First-principles data

formula & space group & system & measured & theory & remark & result \\
\hline
Pt5Cu2 & C2/c & - & - & r2SCAN meta-GGA & - & cell volume per atom 14.4 Å3/atom \\
half-Heusler ScNiSb & F-43m, #216 & Sn atom occupying a Sb lattice site (SnSb), growth conditions most conducive to defect formation & - & r2SCAN with HSE06 band edges & Its formation energy is below zero at every Fermi level, so either the crystal takes up this defect in bulk, or a competing phase that would limit it isn't listed & E$_{form}$ (E$_{F}$ at midgap) -0.45 eV \\
α-quartz SiO2 & P3221 & B on Si's site & - & HSE06 hybrid DFT & further charges may be stable & zero-phonon line for electron capture in charge state 0 6.01 eV; lattice relaxation energy for electron capture by the 0 charge state 1.59 eV; mean phonon energy of the q → q − 1 electron-capture transition with q = 0 105 meV; lower bound on the electron–phonon coupling strength (Huang–Rhys S) for electron capture at defect charge 0 15.2; classical NMP barrier (e⁻ capture, initial charge state 0) 3.06 eV; luminescence peak if a centre of charge 0 captures an electron radiatively 4.41 eV \\
K$_{3}$Tb$_{2}$YO$_{6}$ & C2/m, #12 & - & - & r2SCAN shifted to the HSE06 gap & - & long-wavelength index of refraction 1.81; ion-clamped dielectric constant 3.26; real refractive index (589 nm) 1.83; long-wavelength Δn 0.073; birefringence value (Δn) at λ = 589 nm 0.078; ν$_{d}$ 42 \\
Ta$_{2}$Si (ditantalum silicide) & I4/mcm, #140 & 300 K & - & r2SCAN meta-GGA & - & median phonon mean free path for heat conduction 120 nm; v$_{median}$ of heat-carrying phonons 2.0 km s⁻¹; thermal-conductivity-weighted median phonon lifetime 70 ps \\
SrCo2AsN & Cmcm & - & - & r2SCAN meta-GGA & - & average Sr Bader charge 1.41 e; average Co Bader charge 0.39 e; average As Bader charge -0.81 e; average N Bader charge -1.39 e \\
K$_{3}$BiPu$_{2}$O$_{9}$ & Cm, #8 & - & - & r2SCAN meta-GGA & - & energy above hull (E$_{hull}$) 33 meV atom⁻¹; energy of cohesion 4.76 eV/atom; volumetric mass density 6.52 g/cm3; ΔE$_{f}$ with SOC -2.335 eV/atom \\
TiV$_{3}$O$_{8}$ & P1, #1 & - & - & r2SCAN+U & - & energy above hull (E$_{hull}$) 23 meV atom⁻¹; volumetric mass density 3.92 g/cm3 \\
RbInW2O8 & P-3m1 & holes & - & r2SCAN+SOC & - & S at carrier concentration 1e+18 cm⁻³ and T = 900 K 856 uV/K; S at carrier concentration 1e+19 cm⁻³ and T = 900 K 658 uV/K; S at carrier concentration 1e+20 cm⁻³ and T = 900 K 459 uV/K; S at carrier concentration 1e+21 cm⁻³ and T = 900 K 261 uV/K \\
ZnTe (zinc telluride) & F-43m, #216 & Pd atom occupying a Zn lattice site (PdZn), 1-in-16 replacement & - & r2SCAN+rVV10 & doubtful: it includes the strain energy of another functional's geometry & energy of substitution 1.84 eV \\
Mg$_{4}$In$_{5}$Ga & P4/mmm, #123 & - & - & r2SCAN meta-GGA & - & formation energy -0.09 eV/atom \\
YLuFe$_{2}$CGe$_{2}$ & Cm, #8 & - & - & r2SCAN meta-GGA & - & cell volume per atom 15.6 Å3/atom \\
SrCaMgPAs & Cmc2$_{1}$, #36 & under 1.5 GPa & - & r2SCAN+rVV10 & - & calculated smallest valence-to-conduction band gap at the same k-point 1.634 eV \\
Mn$_{2}$AlGa & P4/mmm, #123 & - & - & r2SCAN meta-GGA & - & formation energy -0.28 eV/atom \\
Fr$_{4}$AuBr$_{3}$ & Cmmm, #65 & - & - & r2SCAN+rVV10 & - & a-axis electron effective mass 0.43 mₑ; conduction-band effective mass along c 0.45 mₑ; electron effective mass along the b axis 2.3 mₑ \\
AgBi3O6 & P21/c & - & - & r2SCAN+SOC & - & valence-band spin splitting 0.00 meV; valence-band spin-splitting coefficient α 0.00 eV Å; conduction-electron spin splitting 0.00 meV; k-linear conduction-band spin-splitting coefficient 0.00 eV Å \\
Na$_{2}$Cr$_{2}$TiS$_{6}$ & C2/m, #12 & - & - & r2SCAN meta-GGA & - & elastic modulus c$_{44}$ 23.5 GPa; elastic modulus c$_{55}$ 22.2 GPa; elastic modulus c$_{66}$ 49.8 GPa; elastic modulus c$_{15}$ -6.8 GPa; elastic modulus c$_{25}$ 9.7 GPa; elastic modulus c$_{35}$ 0.4 GPa \\
Ca$_{2}$Cr$_{3}$O$_{8}$ & P-1, #2 & - & - & r2SCAN+U & - & T$_{Curie}$ 132 K; mean-field transition temperature T$_{MF}$ 300 K; Weiss temperature θ$_{W}$ 298 K; magnon band width 139 meV; quadratic spin-wave dispersion coefficient 53 meV Å²; exchange stiffness parameter 0.83 pJ/m \\
MgGa$_{6}$Al$_{5}$Nb$_{3}$O$_{24}$ & Cm, #8 & - & - & r2SCANh & - & formation energy -2.73 eV/atom \\
CaIrAl$_{2}$ & Pnma, #62 & - & - & r2SCAN meta-GGA & - & real dielectric function ε$_{1}$(633 nm) 2.7; imaginary part of the dielectric constant at a wavelength of 633 nm 17 \\
Fe(H$_{2}$PO$_{4}$)$_{2}$·2H$_{2}$O & P2$_{1}$/c, #14 & - & - & r2SCAN+U+rVV10 & - & average Fe Bader charge 1.57 e; average H Bader charge 0.66 e; average P Bader charge 3.88 e; average O Bader charge -1.46 e \\
Sr$_{3}$Cr$_{2}$O$_{6}$ & I4/mmm, #139 & - & - & HSE06 hybrid DFT & - & calculated electronic band gap 1.29 eV \\
Ag$_{2}$InAlO$_{4}$ & P-3m1, #164 & - & - & r2SCAN meta-GGA & - & energy above hull (E$_{hull}$) 96 meV atom⁻¹; energy of cohesion 4.50 eV/atom; volumetric mass density 6.82 g/cm3 \\
Rh (001) bonded to ZrSiO$_{4}$ (101) & - & - & - & r2SCAN+rVV10 with HSE06 band edges & - & Φ$_{Bn}$ 3.18 eV \\
Mg$_{2}$CdZnO$_{4}$ & P3m1, #156 & - & - & HISS & - & calculated smallest valence-to-conduction band gap at the same k-point 3.027 eV; hole conductivity effective mass (directional harmonic mean) 1.317 mₑ \\
calcium ferrite-type magnesium aluminium oxide & - & - & MgAl2O4 (spinel, Fd-3m): formation enthalpy -552.6 kcal/mol, or -3.423 eV/atom (298.15 K, equilibrium) & r2SCAN meta-GGA & - & formation energy -3.18 eV/atom \\
Im-3m Fe(110) on Pbcm PbO(100) & - & - & - & r2SCAN+rVV10 & this method failed a lab check: work of separation & interface separation energy 0.93 J/m2 \\
MgZnO$_{2}$ & P-4m2, #115 & - & - & r2SCAN meta-GGA & - & electronic dielectric permittivity ε$_{el}$ (r2SCAN meta-GGA) 3.44 \\
Li$_{2}$Pt(OH)$_{6}$ (lithium hexahydroxyplatinate) & P2$_{1}$/c, #14 & - & - & r2SCAN shifted to the HSE06 gap & - & direct absorption onset at α = 1 μm⁻¹ 4.81 eV; calculated absorption onset energy minus bandgap 0.25 eV; direct absorption onset at α = 10 μm⁻¹ 6.17 eV; direct-transition absorption coefficient α(589 nm) 0.00 per μm; ideal solar cell efficiency for a 0.5 μm thick absorber with direct absorption only 0.0 % \\
BaNiSn & C2/m & - & - & r2SCAN meta-GGA & - & N(E$_{F}$) including spin-orbit coupling 0.60 per eV per atom \\
SrMgPdGe$_{2}$ & I-4m2, #119 & - & - & HSE03 & - & elastic constant C$_{33}$ 139.0 GPa; elastic constant C$_{44}$ 50.04 GPa; Hill-averaged Poisson ratio 0.240; longitudinal sound speed in the polycrystalline material 4.698 km s⁻¹; transverse sound velocity v$_{t}$ of the polycrystalline aggregate 2.749 km s⁻¹; Debye temperature from elastic constants 329.5 K \\
W$_{8}$Fe & I4/mmm, #139 & - & - & r2SCAN meta-GGA & - & electric field gradient V$_{zz}$ at Fe -0.66 ×10²¹ V/m²; Fe-site field-gradient asymmetry parameter 0.00 \\